- hexagonal La₃AgSiS₇ (space group P6₃), point defect V_{S}, Wyckoff 6c, x = 0.12, y = 0.59, z = 0.77: hybrid DFT (HSE06) (remark: further charges may be stable) (2+/0) level relative to the valence band maximum 1.64 eV, (2+/0) level's depth below the conduction band minimum 1.15 eV
- Li2CaThS4 (space group P2/m): DFT (r2SCAN) mean Bader charge on lithium atoms 0.91 e, mean Bader charge on calcium atoms 1.51 e, mean Bader charge on thorium atoms 2.35 e, mean Bader charge on sulfur atoms -1.42 e
- tetragonal TiRu₄Ga₃ (space group I4/mmm): DFT (r2SCAN) elastic modulus c11 386 GPa, elastic modulus c12 133 GPa, elastic modulus c13 167 GPa, elastic modulus c33 361 GPa, elastic modulus c44 118 GPa, elastic modulus c66 87.4 GPa
- SnₓS₁₋ₓO₂ (x = 0.929) (space group P4₂/mnm), randomly mixed alloy: DFT (r2SCAN) avg. NN spacing (Sn–O) 2.07 Å, avg. NN spacing (S–O) 2.07 Å
- tetragonal SmMn₄Co₈ (space group I4/mmm): DFT (r2SCAN) occupation n_5d per Sm atom 2.5, barycentre of the filled part of the Sm 5d band referenced to the Fermi energy -2.47 eV, occupation n_3d per Mn atom 5.8, barycentre of the filled part of the Mn 3d band referenced to the Fermi energy -2.07 eV, occupation n_3d per Co atom 7.7, barycentre of the filled part of the Co 3d band referenced to the Fermi energy -2.50 eV
- orthorhombic Mn₂Co₃Al (space group Cmmm): DFT (r2SCAN) volume per atom 11.4 A^3/atom
- monoclinic Hf₁₀PtSb₅ (space group C2): TM electronic density of states near the Fermi level (within about 0.4 eV) 0.649 states/eV per atom
- rhombohedral C₅N₄ (space group R3c): a fit to the RPA's screening (on r2SCAN's bands) screening parameter 1.35 Å⁻¹
- tetragonal Zr₃Si (space group P4₂/n): DFT (r2SCAN) particle elongation (Gibbs–Wulff construction) 1, particle flatness (Wulff model) 1.028, area fraction of the dominant facet family in the Wulff shape 24 %, mean surface energy of the equilibrium morphology 1.91 J/m^2, E_form (5 nm NP) -0.292 eV/atom, sphericity of the Wulff shape 0.97
- monoclinic MgHgS₂ (space group Cm): DFT (r2SCAN) linear pressure coefficient of E_g 43.5 meV/GPa, theoretical derivative of the band gap with respect to ln V -2.54 eV, theoretical slope of the minimum direct gap vs. ln(V/V_0) -2.54 eV, bulk modulus 58.5 GPa
- MgNiPt2 (space group P4/mmm): DFT (r2SCAN) formation energy per atom -0.52 eV/atom
- tetragonal HfCd (space group P4/nmm), lattice fixed to that of HfAg: hybrid DFT (HSE06) electronic density of states near the Fermi level (within about 0.2 eV) 0.400 states/eV per atom, average electron speed at the Fermi level 6.063 10⁵ m/s